We ran r²SCAN with HSE06 band edges on N on O's site in BiSnSbO6 (P-31c) and found that its (3+/0) CTL above the VBM is 0.08 eV, its (3+/0) CTL below the CBM is 3.36 eV, its (0/-) CTL above the VBM is 1.20 eV and its (0/-) CTL below the CBM is 2.24 eV. We ran r2SCAN on P on Si's site next to interstitial Ni in diamond cubic Si (Fd-3m) and found that its (+/0) CTL above the VBM is 0.76 eV. When a Mg-for-Sb substitution in antimony telluride (C2/m) (atomic position 4i: 0.24, 0, 0.68) is calculated with DD-RSH-CAM, the (+/-) CTL above the VBM is 0.17 eV and the (+/-) CTL below the CBM is 0.21 eV. When a complex of a Ti-for-Mo substitution and a missing S atom in 2H-molybdenum disulfide is calculated with HSE06, the (0/-) CTL above the VBM is 0.19 eV, the (0/-) CTL below the CBM is 1.24 eV, the (-/2-) CTL above the VBM is 0.73 eV and the (-/2-) CTL below the CBM is 0.71 eV. We ran HSE06 on a missing Te atom in ordered Hg0.25Zn0.75Te (Pmn2_1) (position 2a, x/a = 0, y/b = 0.16, z/c = 0.39) (remark: further charges may be stable) and found that its (2+/0) CTL above the VBM is 0.42 eV, its (2+/0) CTL below the CBM is 1.23 eV, its (0/2-) CTL above the VBM is 1.53 eV and its (0/2-) CTL below the CBM is 0.11 eV. We ran r²SCAN+rVV10 with HSE06 band edges on Al vacancy in Ga2AlSb3 (I-4m2) and found that its (2-/3-) CTL above the VBM is 0.69 eV and its (2-/3-) CTL below the CBM is 0.49 eV. We ran r²SCAN with HSE06 band edges on Mn on Pt's site in PtF4 (Fdd2) and found that its (0/-) CTL above the VBM is 2.86 eV. We ran r²SCAN with HSE06 band edges on an Al antisite on the As site in wurtzite aluminum arsenide (P6_3mc) and found that its (2+/+) CTL above the VBM is 0.00 eV, its (2+/+) CTL below the CBM is 2.39 eV, its (+/0) CTL above the VBM is 0.57 eV, its (+/0) CTL below the CBM is 1.82 eV, its (0/-) CTL above the VBM is 1.06 eV and its (0/-) CTL below the CBM is 1.33 eV.